Computed values

| Compound | Space group | Method | Result |
|---|---|---|---|
| monoclinic Ti<sub>6</sub>CoCu<sub>5</sub> | C2/m | PBEsol+DMFT | γ<sub>el</sub> 55.54 mJ/(mol K²) |
| rhombohedral SnGe<sub>2</sub>N<sub>4</sub> | R-3m | a learned potential, harmonic, on a structure that the potential relaxed and DFT didn't | MLIP ratio of the top to the bottom of the first phonon gap (1 if gapless) 1.13; ZPE (MLIP) 83.8 meV atom⁻¹; harmonic lattice entropy at 298 K from ML force field phonons 103.6 J/(mol K) |